Ge1 Si3 [R3m, #160] by r²SCAN => cell volume V (hexagonal axes) 248.7 Å³, number of formula units Z 3, volume per atom 20.72 Å³
As12 Fe4 Na1 [Im-3, #204] by r²SCAN => conventional cell volume 578.0 Å³, number of atoms in the cell 34
LiYRhSb [F-43m] by TM => volume of the conventional unit cell 284.0 Å³, number of formula units Z 4, volume per atom 17.75 Å³
As2 Se5 [Cc, #9] by r²SCAN+rVV10 => volume of the conventional unit cell 823.5 Å³, number of atoms in the cell 28
Al1 As2 Ga1 In2 P1 Sb1 [Cm, #8] by SevenNet-l3i5 (machine-learned potential) => unit cell volume 439.6 Å³, number of formula units Z 2, volume per atom 27.47 Å³
Ce2BiO2 [I4/mmm] by SevenNet-0 (machine-learned potential) => volume of the unit cell 212.7 Å³, number of formula units Z 2
N6 Si2 V3 [R3m, #160] by r²SCAN => unit cell volume (hexagonal axes) 316.5 Å³, number of atoms in the cell 33
Al2 As1 Ga1 In1 P2 Sb1 [Cm, #8] by r²SCAN+rVV10 => cell volume (16 atoms) 385.7 Å³
Ge3 Si5 [P1, #1] by HSE06 => conventional cell volume 153.0 Å³, number of formula units Z 1
Hg3SSe2 [P3m1] by LDA => unit cell volume 324.4 Å³, number of formula units Z 2
Mg2 S2 Se1 Zn1 [Cmc2_1, #36] by r²SCAN => volume of the conventional unit cell 546.0 Å³, number of atoms in the cell 24
Ag1 As1 In2 Te2 [I-4m2, #119] by LDA => volume of the conventional unit cell (12 atoms) 361.0 Å³, volume per atom 30.08 Å³
YPdHgGe2 [I-4m2] by BEEF-vdW => volume of the unit cell (Z = 2) 206.6 Å³
MnP-type MoAs [Pnma] by PBE => unit-cell volume (Z = 4) 131.4 Å³
Cs1 Pd3 S4 [P6/mmm, #191] by r²SCAN => unit cell volume 215.1 Å³, number of atoms in the cell 8, volume per atom 26.89 Å³
BaPt4Ga [F-43m] by r²SCAN => cell volume V (Z = 4) 464.2 Å³, volume per atom 19.34 Å³